First-principles data

HSE06+BSE run on triclinic PdS2F6 (space group P-1) finished: E_opt (first bright exciton) = 2.398 eV
HSE06+BSE run on trigonal CaRhO6I (space group P312) finished: E_opt (first bright exciton) = 2.469 eV
G0W0+BSE run on fluorite-type strontium chloride, under biaxial strain of +2.4% in the (111) plane finished: E_opt (first bright exciton) = 7.163 eV, real part of the complex refractive index at 589 nm with excitonic effects = 1.780; vs experiment: unstrained SrCl2 (Fm-3m): refractive index 1.6
HSE06+BSE run on K2NiH4 (space group I4/mmm), +2.25% shear strain between [001] and [100] finished: E_opt (first bright exciton) = 1.717 eV
HSE06+BSE run on tetragonal ordered Cs0.5Rb1.5PdH4 (space group P-4) finished: E_opt (first bright exciton) = 2.986 eV